Simulation summary

With r²SCAN+rVV10, we obtain for CuK$_3$S$_2$ in R$\bar{3}$c a cell volume (hexagonal axes, 36 atoms) of 1072 Å³. With r²SCAN+U, we obtain for MgGe$_4$V$_2$O$_{12}$ in P1 a cell volume of 228.4 Å³ and a number of atoms in the cell of 19. Calculations on SnSeTe in P$\bar{3}$m1 with r²SCAN+rVV10 yield a cell volume (6 atoms) of 174.1 Å³. With HSE06 hybrid DFT, we obtain for Al$_3$In$_4$P$_6$Sb in Cm a cell volume (Z = 2) of 683.5 Å³ and a volume per atom of 24.41 Å³. Calculations on zinc-blende CdSe with MACE-MPA-0 (machine-learned potential) yield a cell volume (Z = 4) of 242.4 Å³ and a volume per atom of 30.30 Å³. With Stillinger-Weber (force field), we obtain for Cd2Hg2ZnS5 in Cm a cell volume of 477.1 Å³ and a number of atoms in the cell of 20. With DFT (PBE), we obtain for Bi$_2$GaLaO$_6$ in R3 a cell volume (hexagonal axes, 30 atoms) of 459.4 Å³. Calculations on HPOCl$_3$AsF$_6$ in Pnma with r²SCAN+rVV10 yield a cell volume of 851.8 Å³ and a number of atoms in the cell of 52. Calculations on hexagonal CdTe with r2SCAN meta-GGA yield a cell volume (4 atoms) of 141.5 Å³. With vdW-DF-cx, we obtain for Li$_4$IClBr$_2$ in I$\bar{4}$ a cell volume of 424.5 Å³, a number of atoms in the cell of 16 and a volume per atom of 26.53 Å³. Calculations on Pd$_3$FeZr$_2$ in R$\bar{3}$m with DFT (PBEsol) yield a cell volume (hexagonal axes) of 293.5 Å³ and a number of formula units Z of 3. Calculations on Cu$_4$CsAs$_3$ in P4/mmm with DFT (PBE) yield a cell volume (8 atoms) of 171.3 Å³. With GFN1-xTB (tight binding), we obtain for SiSn in R3m a cell volume (hexagonal axes) of 651.2 Å³ and a number of formula units Z of 12. Calculations on SnTiBa$_2$O$_6$ in P4/mmm with SevenNet-0 (machine-learned potential) yield a cell volume (Z = 1) of 138.9 Å³. Calculations on ZnLaGe in I$\bar{4}$m2 with MACE-MPA-0 (machine-learned potential) yield a cell volume (12 atoms) of 281.4 Å³. With PBE+U, we obtain for VNO$_5$ in P4/n a cell volume of 185.4 Å³ and a number of formula units Z of 2. Calculations on rock-salt LaSb in Fm-3m with r²SCAN+rVV10 yield a cell volume of 278.7 Å³, a number of atoms in the cell of 8 and a volume per atom of 34.84 Å³. Calculations on Ni6Zn2C in Fm-3m with PET-OMat-S (machine-learned potential) yield a cell volume of 388.7 Å³ and a number of formula units Z of 4. With DFT (PBEsol), we obtain for InAgTe$_2$ in P$\bar{4}$m2 a cell volume (Z = 1) of 132.0 Å³. Calculations on Ga$_3$Hg$_4$MgCa$_2$ in P$\bar{4}$m2 with DFT (PBEsol) yield a cell volume of 224.6 Å³ and a number of atoms in the cell of 10. Calculations on TaLi$_3$O$_4$ in Pmn2$_1$ with DFT (PBE) yield a cell volume (Z = 2) of 186.0 Å³. With r2SCAN meta-GGA, we obtain for Zn$_2$Cu$_6$Mn in C2/m a cell volume of 220.3 Å³, a number of atoms in the cell of 18 and a volume per atom of 12.24 Å³. Calculations on PaKO$_3$ in Pnma with r²SCAN+rVV10 yield a cell volume of 325.0 Å³ and a number of formula units Z of 4. With DFT (PBEsol), we obtain for Zn$_3$CuCdMgO$_6$ in P3 a cell volume (12 atoms) of 148.4 Å³.